Computed values

HSE06 predicts that MgCd3HgO5 [P1] (remark: doubtful: the cell and its end members may not have kept one structure) has a MgCd4O5–MgHg4O5 mixing energy (I-4 endmembers as reference) of -3.854 meV atom⁻¹.